1. Pd3MnBa2As4 (P-4m2): r2SCAN meta-GGA field gradient Vzz (Ba) -1.48 ×10²¹ V/m², field gradient's asymmetry (Ba) 0.02, quadrupole coupling size (Ba) 8.44 MHz, highest NQR line (Ba) 4.22 MHz, field gradient Vzz (Mn) 1.94 ×10²¹ V/m², field gradient's asymmetry (Mn) 0.00
2. CdMg5O6 (C2/m): r2SCAN meta-GGA field gradient Vzz (Cd) 2.05 ×10²¹ V/m², field gradient's asymmetry (Cd) 0.56
3. Mn4Pt15Sn (P4/mmm): r2SCAN meta-GGA field gradient Vzz (Sn) 2.36 ×10²¹ V/m², field gradient's asymmetry (Sn) 0.00
4. KTlTcBr6 (P-31c): r2SCAN+rVV10 field gradient Vzz (Tc) 0.025 ×10²¹ V/m², field gradient's asymmetry (Tc) 0.00, quadrupole coupling size (Tc) 0.077 MHz, highest NQR line (Tc) 0.013 MHz, field gradient Vzz (Br) 33.8 ×10²¹ V/m², field gradient's asymmetry (Br) 0.17
5. NiSc4Ge3 (Pmm2): r2SCAN meta-GGA field gradient Vzz (Ni) 2.55 ×10²¹ V/m², field gradient's asymmetry (Ni) 0.17, quadrupole coupling size (Ni) 9.97 MHz, highest NQR line (Ni) 5.01 MHz
6. Ru4Zr5Sc (P4/mmm): r2SCAN meta-GGA field gradient Vzz (Sc) 1.56 ×10²¹ V/m², field gradient's asymmetry (Sc) 0.00, quadrupole coupling size (Sc) 8.27 MHz, highest NQR line (Sc) 1.77 MHz
7. Li3TlPa4S12 (Im-3): r2SCAN meta-GGA field gradient Vzz (Li) 0.172 ×10²¹ V/m², field gradient's asymmetry (Li) 0.09, quadrupole coupling size (Li) 0.166 MHz, highest NQR line (Li) 0.083 MHz, field gradient Vzz (Tl) 0.00 ×10²¹ V/m², field gradient Vzz (Pa) 0.67 ×10²¹ V/m²
8. ordered TiGe0.25Si1.75 (I2_12_12_1): r2SCAN meta-GGA field gradient Vzz (Ge) -9.26 ×10²¹ V/m², field gradient's asymmetry (Ge) 0.24, quadrupole coupling size (Ge) 43.9 MHz, highest NQR line (Ge) 7.28 MHz
9. Cu4BaS3 (Pnma): r2SCAN meta-GGA field gradient Vzz (Ba) -3.16 ×10²¹ V/m², field gradient's asymmetry (Ba) 0.14, quadrupole coupling size (Ba) 18.0 MHz, highest NQR line (Ba) 9.05 MHz
10. Hf5C4O (C2/m): r2SCAN meta-GGA field gradient Vzz (O) 0.76 ×10²¹ V/m², field gradient's asymmetry (O) 0.41, quadrupole coupling size (O) 0.473 MHz, highest NQR line (O) 0.138 MHz
11. Th2TlLi3Te6 (C2/m): r2SCAN+rVV10 field gradient Vzz (Tl) 5.37 ×10²¹ V/m², field gradient's asymmetry (Tl) 0.31, field gradient Vzz (Th) -7.16 ×10²¹ V/m², field gradient's asymmetry (Th) 0.65, quadrupole coupling size (Th) 539 MHz, highest NQR line (Th) 151 MHz
12. CoIn(BO3)2 (R-3): r2SCAN+U field gradient Vzz (O) -9.51 ×10²¹ V/m², field gradient's asymmetry (O) 0.34, quadrupole coupling size (O) 5.89 MHz, highest NQR line (O) 1.73 MHz
13. Tl3NiCl6 (P21/c): r2SCAN+U+rVV10 field gradient Vzz (Ni) -0.23 ×10²¹ V/m², field gradient's asymmetry (Ni) 0.49, quadrupole coupling size (Ni) 0.893 MHz, highest NQR line (Ni) 0.464 MHz
14. SnGa2CdAs4 (I-42m): r2SCAN+rVV10 field gradient Vzz (Cd) -1.84 ×10²¹ V/m², field gradient's asymmetry (Cd) 0.00, field gradient Vzz (Ga) 1.53 ×10²¹ V/m², field gradient's asymmetry (Ga) 0.00, quadrupole coupling size (Ga) 6.35 MHz, highest NQR line (Ga) 3.17 MHz
15. Ni3Y5 (P6_3/mcm): r2SCAN meta-GGA field gradient Vzz (Ni) 2.70 ×10²¹ V/m², field gradient's asymmetry (Ni) 0.53, quadrupole coupling size (Ni) 10.6 MHz, highest NQR line (Ni) 5.52 MHz
16. SnRhSc2 (P4/mmm): r2SCAN meta-GGA field gradient Vzz (Sn) -15.8 ×10²¹ V/m², field gradient's asymmetry (Sn) 0.00
17. SnRu2Ce2 (Cmmm): r2SCAN meta-GGA field gradient Vzz (Ru) -17.6 ×10²¹ V/m², field gradient's asymmetry (Ru) 0.28, quadrupole coupling size (Ru) 196 MHz, highest NQR line (Ru) 57.9 MHz, field gradient Vzz (Sn) -23.1 ×10²¹ V/m², field gradient's asymmetry (Sn) 0.08
18. Sn4AuCu3Ca2 (P-4m2): r2SCAN meta-GGA field gradient Vzz (Ca) 0.77 ×10²¹ V/m², field gradient's asymmetry (Ca) 0.10, quadrupole coupling size (Ca) 0.755 MHz, highest NQR line (Ca) 0.162 MHz
19. Cr3Na2Cl8 (C2/m): r2SCAN+U+rVV10 field gradient Vzz (Na) -0.54 ×10²¹ V/m², field gradient's asymmetry (Na) 0.61, quadrupole coupling size (Na) 1.36 MHz, highest NQR line (Na) 0.721 MHz
20. IrNi3Mg2 (P6_3/mmc): r2SCAN meta-GGA field gradient Vzz (Mg) 0.56 ×10²¹ V/m², field gradient's asymmetry (Mg) 0.00, quadrupole coupling size (Mg) 2.68 MHz, highest NQR line (Mg) 0.803 MHz, field gradient Vzz (Ni) 1.02 ×10²¹ V/m²
21. NbCa2Na3Se6 (C2/m): r2SCAN+rVV10 field gradient Vzz (Ca) 0.171 ×10²¹ V/m², field gradient's asymmetry (Ca) 0.00, quadrupole coupling size (Ca) 0.169 MHz, highest NQR line (Ca) 0.036 MHz, field gradient Vzz (Nb) -2.01 ×10²¹ V/m², field gradient's asymmetry (Nb) 0.47
22. Ru2TaAl (P4/mmm): r2SCAN meta-GGA field gradient Vzz (Ru) -3.43 ×10²¹ V/m², field gradient's asymmetry (Ru) 0.03, quadrupole coupling size (Ru) 38.1 MHz, highest NQR line (Ru) 11.4 MHz, field gradient Vzz (Ta) -5.03 ×10²¹ V/m², field gradient's asymmetry (Ta) 0.00
23. Mn2BaC2 (I4/mmm): r2SCAN meta-GGA field gradient Vzz (Ba) -16.2 ×10²¹ V/m², field gradient's asymmetry (Ba) 0.00, quadrupole coupling size (Ba) 92.6 MHz, highest NQR line (Ba) 46.3 MHz, field gradient Vzz (Mn) 8.84 ×10²¹ V/m², field gradient's asymmetry (Mn) 0.00
24. Y5PdTe4 (I4/m): r2SCAN+rVV10 field gradient Vzz (Pd) -16.9 ×10²¹ V/m², field gradient's asymmetry (Pd) 0.00, quadrupole coupling size (Pd) 270 MHz, highest NQR line (Pd) 81.0 MHz, field gradient Vzz (Te) 4.74 ×10²¹ V/m², field gradient's asymmetry (Te) 0.90
25. Li2HPO4 (Pmn2_1): r2SCAN meta-GGA field gradient Vzz (Li) 0.135 ×10²¹ V/m², field gradient's asymmetry (Li) 0.29, quadrupole coupling size (Li) 0.131 MHz, highest NQR line (Li) 0.066 MHz, field gradient Vzz (H) 3.75 ×10²¹ V/m², field gradient's asymmetry (H) 0.11
26. V2NbBaO8 (P-3m1): r2SCAN+U field gradient Vzz (Ba) -13.3 ×10²¹ V/m², field gradient's asymmetry (Ba) 0.00, quadrupole coupling size (Ba) 76.0 MHz, highest NQR line (Ba) 38.0 MHz, field gradient Vzz (Nb) -1.23 ×10²¹ V/m², field gradient's asymmetry (Nb) 0.00
27. Bi2Mg (C2/m): r2SCAN+rVV10 field gradient Vzz (Mg) -0.76 ×10²¹ V/m², field gradient's asymmetry (Mg) 0.25, quadrupole coupling size (Mg) 3.64 MHz, highest NQR line (Mg) 1.08 MHz
28. SnLa3Te2 (C2/c): r2SCAN+rVV10 field gradient Vzz (Sn) -2.06 ×10²¹ V/m², field gradient's asymmetry (Sn) 0.06
29. Ni6Zn2CN (P4/mmm): r2SCAN meta-GGA field gradient Vzz (Zn) -0.03 ×10²¹ V/m², field gradient Vzz (C) -0.29 ×10²¹ V/m², field gradient's asymmetry (C) 0.00, field gradient Vzz (N) 0.44 ×10²¹ V/m², field gradient's asymmetry (N) 0.00, quadrupole coupling size (N) 0.217 MHz
30. Ti2Sc4Si3N3 (C2/c): r2SCAN meta-GGA field gradient Vzz (Ti) 1.27 ×10²¹ V/m², field gradient's asymmetry (Ti) 0.29, quadrupole coupling size (Ti) 7.60 MHz, highest NQR line (Ti) 1.61 MHz
31. LaNiIr (C2/m): r2SCAN meta-GGA field gradient Vzz (La) -13.6 ×10²¹ V/m², field gradient's asymmetry (La) 0.54, quadrupole coupling size (La) 67.6 MHz, highest NQR line (La) 14.0 MHz, field gradient Vzz (Ni) 4.06 ×10²¹ V/m², field gradient's asymmetry (Ni) 0.91
32. MnRa2As2 (Ibam): r2SCAN+rVV10 field gradient Vzz (As) -1.01 ×10²¹ V/m², field gradient's asymmetry (As) 0.87, quadrupole coupling size (As) 7.62 MHz, highest NQR line (As) 4.26 MHz